Simulation summary

Task: estimate the DFT-r2SCAN result for a random substitutional alloy of Co0.492Pt0.508 (space group Fm-3m, No. 225).
Answer: ⟨dNN(Co–Co)⟩ 2.62 Å, ⟨dNN(Co–Pt)⟩ 2.67 Å and ⟨dNN(Pt–Pt)⟩ 2.73 Å

Task: estimate the r2SCAN+rVV10 result for cubic YSe (100) deposited on tetragonal PbTiO3 (100).
Answer: smallest cross-interface atomic separation 2.33 Å and interface dipole potential -0.56 eV

Q: What does DFT-r2SCAN give for DyMn2Si2 (space group I4/mmm)?
A: The maximum sphere-projected spin moment ms without 4f moments is 2.36 μ_B.

Task: estimate the DFT-HSE06 result for LuAu3 (space group Pmmn).
Answer: theoretical band gap 0.0 eV

Q: What does r2SCAN+rVV10 give for In2NpBr4F2 (space group C2/m)?
A: The effective electron mass in the b direction is 6.9 m_0 and the [10−1]-direction electron mass is 28 m_0.

Q: What does r2SCAN+rVV10 give for Cs4CuAgAs2 (space group C2/m)?
A: The phonon cut-off frequency ν_max is 273 cm^-1, the highest long-wavelength LO phonon frequency ωLO is 273 cm^-1, the centroid of the phonon DOS is 86 cm^-1, the Debye characteristic temperature from the first moment of the phonon spectrum is 165 K, the largest frequency gap in the phonon band structure is 43 cm^-1 and the vibrational energy at 0 K is 16.0 meV atom⁻¹.

Task: estimate the DFT-r2SCAN result for Ag5AlGa (space group Cmcm, No. 63).
Answer: CIELAB lightness 87, CIELAB a* -1, CIELAB yellow-blue coordinate b* 4 and CIELAB chroma 4

Q: What does DFT-HSE06 give for CrGeN4Ta (space group P4_122, No. 91)?
A: The theoretical smallest valence-to-conduction band separation at the same k-point is 1.51 eV.